Calculated properties

At the r2SCAN+rVV10 level, Pt3NiSrS5O3 (Cm) shows a unit-cell volume of 510.8 Å³, a number of atoms in the cell of 26 and a volume per atom of 19.65 Å³.
According to r2SCAN, SnFeMn6N2 (Fm-3m) has a unit-cell volume of 502.8 Å³ and a number of atoms in the cell of 40.
At the LDA level, WMo3Se4Te4 (P3m1) shows a unit-cell volume (12 atoms) of 257.9 Å³.
According to optB86b-vdW, InK2O (P-3m1) has a unit-cell volume (8 atoms) of 182.2 Å³.
According to rev-vdW-DF2, Rb2CsI2 (P-3m1) has a unit-cell volume of 306.2 Å³ and a number of formula units Z of 1.
At the r2SCAN+rVV10 level, Am3N2 (P-3m1) shows a unit-cell volume of 97.00 Å³ and a number of atoms in the cell of 5.
According to r2SCAN+SOC, Au5Nb (Cmmm) has a unit-cell volume (12 atoms) of 209.8 Å³.
At the PET-OMAD-S (machine-learned potential) level, CdPb3S3Se (R3m) shows a unit-cell volume (hexagonal axes) of 592.7 Å³ and a number of formula units Z of 3.
At the r2SCAN level, Ca4Sb3 (I-43d) shows a unit-cell volume (28 atoms) of 849.2 Å³.
According to HISS, Bi2Cd2Ra (P-3m1) has a unit-cell volume (Z = 1) of 178.5 Å³.
At the vdW-DF3-opt1 level, coesite (SiO2) (C2/c) shows a unit-cell volume (Z = 16) of 553.0 Å³.
At the PBE level, MgSiO3 (Ibam) shows a unit-cell volume (Z = 8) of 573.0 Å³.